{"compound": "Ba6Se3SBr2", "space_group": "C2/m", "method": "r2SCAN+rVV10", "E_f [eV atom⁻¹]": -2.3}
{"compound": "Nb2MoO6", "space_group": "C2/m", "method": "r2SCAN+U", "E_f [eV atom⁻¹]": -2.6}
{"compound": "IrCo3Ni", "space_group": "Imm2", "method": "PBEsol", "E_f [eV atom⁻¹]": 0.0}
{"compound": "monoclinic ZrO2", "space_group": "P21/c", "method": "r2SCAN", "E_f [eV atom⁻¹]": -3.7, "lab value": "formation enthalpy = -1097.5 kJ/mol (baddeleyite, 298 K)"}
{"compound": "SrW4O12", "space_group": "Im-3m", "method": "r2SCAN+U", "E_f [eV atom⁻¹]": -2.4}
{"compound": "Zn3HgTe4", "space_group": "R3m", "method": "r2SCAN+rVV10", "remark": "doubtful: it includes the strain energy of another functional's geometry", "E_f [eV atom⁻¹]": -0.4}
{"compound": "Ba2NiPtO6", "space_group": "Fm-3m", "method": "r2SCAN+U", "E_f [eV atom⁻¹]": -1.8}
{"compound": "TiTaRu2Si4", "space_group": "P4mm", "method": "PBEsol", "E_f [eV atom⁻¹]": -0.5}